Ga2PtCoO6 (Pna2_1, No. 33) by r2SCAN+U => net moment per formula unit 0.00 μB